DFT results

Al3YC3 (R-3m), random alloy; HSE06 (remark: The cell didn't keep the structure that is given, since its atoms moved up to 1.2 Å from their sites, so its values are those of a distorted form); calculated E_gap: 1.45 eV
Bi5 Ni1 Pd10 Te7 (P3m1); r2SCAN; mean atomic volume: 22.4 A^3/atom
U3O8 (Cmmm); r2SCAN+U; bulk elastic modulus: 182 GPa
Ge1 Hf1 Se1 (P4/nmm); r2SCAN+rVV10; modulus of elasticity in shear: 81 GPa; E: 199 GPa
C1 Ga1 Ta1 Zr1 (P-6m2); r2SCAN; average Bader charge of Zr: 1.57 e; average Bader charge of Ta: 1.41 e; average Bader charge of Ga: -0.90 e; average Bader charge of C: -2.07 e
P1 Sb2 Sn4 (R-3m); r2SCAN+rVV10 (remark: metallic, and in good metals electrons carry most of the heat); K/μ: 1.47; speed of longitudinal sound waves: 3.84 km s⁻¹; transverse sound velocity: 2.29 km s⁻¹; average sound speed v_avg: 2.54 km s⁻¹; ΘD: 252 K; κL,min: 0.52 W m⁻¹ K⁻¹
Au2 K1 Na1 Te2 (Amm2); MACE-MPA-0+D3(BJ) (machine-learned potential) (remark: doubtful: it relaxed to a cell whose proportions differ from the given one's by over 8%; without LO-TO splitting); ω_max(Γ): 202 cm⁻¹
Si3 Ti1 V4 (I4/mcm); r2SCAN; mean atomic volume: 13.4 A^3/atom
BiTeI (bismuth telluroiodide) (P3m1); HSE06; calculated monolayer bandgap Eg: 2.12 eV
Br6 Na1 Rb1 Th1 (P-31c); r2SCAN+rVV10; average QTAIM atomic volume of Rb: 29.6 Å^3; average QTAIM atomic volume of Na: 9.5 Å^3; average QTAIM atomic volume of Th: 21.3 Å^3; average QTAIM atomic volume of Br: 45.2 Å^3
Hg1 Mg1 Se5 Zn3 (Imm2); PET-MAD-S 1.6 (machine-learned potential); mean atomic volume: 24.7 A^3/atom
AlP(110)/ZnSe(110) junction; r2SCAN+rVV10 with HSE06 band edges (remark: this method missed its lab check); conduction band step from ZnSe to AlP: -0.27 eV
Ag2 Nb1 S4 V1 (P-6m2); r2SCAN; largest on-site spin moment (sphere-integrated): 1.07 μB
Al4 Mn3 (Immm); r2SCAN+DMFT at 600 K with a fixed double counting; relative DMFT spectral weight of the magnetic ions at the poorer gap edge (taken as 0 for no gap or a gap set by a wide band): 0.00 %; average long-lived magnetic moment of the Mn atoms from DMFT: 2.06 μB
O4 Te1 Zn1 (P2/c), 600 K; r2SCAN; intragranular κ_lat along the a axis (grain size 100 nm): 2.6 W m⁻¹ K⁻¹; grain-interior phonon thermal conductivity parallel to b at 100 nm grain size: 2.2 W m⁻¹ K⁻¹; intragrain lattice thermal conductivity along c for a grain size of 100 nm: 3.0 W m⁻¹ K⁻¹
GdI3 (C2/m); r2SCAN+rVV10; average QTAIM atomic volume of Gd: 18.1 Å^3; average QTAIM atomic volume of I: 51.1 Å^3
Mg1 Pb3 S5 Sn1 (R3m), [0001] axis strained uniaxially by -1.2%; HSE06; calculated minimum direct band gap: 0.705 eV; strain energy Es: 0.739 meV/atom; uniaxial stress σ (positive in tension): -0.807 GPa
PbC4NH5S2 (P-1); r2SCAN; intralayer electron effective mass: 1.1 m_0; density of states effective mass for electrons: 2.3 m_0; conduction-band effective DOS at 300 K: 8.7e+19 cm⁻³; spacing of the two lowest CBs: 0.33 eV; hole mass: 0.93 m_0; in-plane mh*: 0.76 m_0
Al1 Ga2 Mn3 (Cmmm), +1.5% shear, axes [010] and [001]; r2SCAN; D(E) averaged from about 0.2 eV below to about 0.2 eV above EF: 0.454 states/eV per atom; spin polarisation in the vicinity of the Fermi level: -32.99 %; largest atomic spin magnetic moment: 3.005 μB; strain energy Es: 0.892 meV/atom; shear stress component: 1.444 GPa
Sr2GeO4 (P21/c); Boltzmann equation in r2SCAN; wave-like tunneling fraction of the lattice thermal conductivity at 300 K from the Boltzmann transport equation with r2SCAN: 23.91 %; ratio of maximum to minimum directional lattice thermal conductivity at 300 K from the Boltzmann transport equation with the r2SCAN functional: 1.47; smallest principal value of the lattice thermal conductivity tensor at 300 K from the Boltzmann transport equation with r²SCAN: 1.69 W m⁻¹ K⁻¹; mean fractional phonon linewidth at T = 300 K from r²SCAN Boltzmann transport calculations: 3.40 %; average lattice thermal conductivity at 300 K from the Boltzmann transport equation with r2SCAN: 2.00 W m⁻¹ K⁻¹
Ba(PF6)2 (barium hexafluorophosphate) (P-4m2), holes; HSE06 + SOC (remark: The holes are so heavy that they may hop rather than move in bands, which the calculation assumes); peak thermoelectric power factor per relaxation time at 300 K: 9.6 ×10¹⁰ W/(m K² s); peak thermoelectric power factor per relaxation time at 600 K: 7.4 ×10¹⁰ W/(m K² s); peak thermoelectric power factor per relaxation time at 900 K: 5.7 ×10¹⁰ W/(m K² s)
Ac1 Br6 Na1 Tl2 (P21/c); r2SCAN+rVV10; principal EFG component Vzz at the Na site: 0.21 ×10²¹ V/m²; η of the EFG at Na: 0.56; size of the Na NMR quadrupolar coupling CQ: 0.524 MHz; highest Na NQR frequency: 0.275 MHz; principal EFG component Vzz at the Tl site: -4.53 ×10²¹ V/m²; η of the EFG at Tl: 0.83
Li1 O2 Pr1 (P21/c), H interstitial; r2SCAN with HSE06 band edges (remark: 4f levels left out); (-1/+1) CTL above the VBM: 3.26 eV; (-1/+1) CTL below the CBM: 1.70 eV
As1 Na1 Sr1 (P-62m), holes; r2SCAN + SOC; thermopower S with 1e+18 carriers/cm³ at 600 K: 571 μV K⁻¹; thermopower S with 1e+19 carriers/cm³ at 600 K: 376 μV K⁻¹; thermopower S with 1e+20 carriers/cm³ at 600 K: 203 μV K⁻¹; thermopower S with 1e+21 carriers/cm³ at 600 K: 121 μV K⁻¹
CH3Cl (Cmc21); r2SCAN+rVV10; formation energy from the elements: -0.32 eV atom⁻¹
Cd2Nb2O7 (cadmium pyroniobate) (Ima2); r2SCAN shifted to the HSE06 gap; long-wavelength refractive index: 2.25; optical dielectric constant: 5.06; refractive index at a wavelength of 589 nm: 2.33; zero-frequency electronic birefringence Δn(0): 0.038; Δn(589 nm): 0.045; Vd: 20
Cd1 Mg1 S1 Se1 (P3m1), P = 6 GPa; TASK; harmonic average of the effective mass of holes over crystal directions: 0.734 m_0
Nb5 Sn2 V1 (P-4m2); r2SCAN; Fermi-level DOS including spin-orbit effects: 0.97 per eV per atom
BaCu2Ge3O9·H2O (Cmcm); r2SCAN; nearest-neighbour O–H distance: 0.99 Å; nearest-neighbour Ge–O distance: 1.75 Å; nearest-neighbour Cu–O distance: 1.92 Å; nearest-neighbour Ba–O distance: 2.80 Å
Cr3 Fe1 Ir12 (P4/mmm); r2SCAN + SOC; orbital moment μL of Fe for spins parallel to the c axis: 0.094 μB
VF4 (vanadium tetrafluoride) (Pnnm); r2SCAN+U+rVV10; me*: 9.10 m_0
GeS2 (germanium disulfide) (P42/nmc); r2SCAN+rVV10; vertical distance between the top and bottom atoms of a layer: 2.82 Å; monolayer strain on release from the crystal: -0.3 %; centre-to-centre layer separation in the crystal: 5.50 Å; minimum interlayer atom–atom distance: 3.64 Å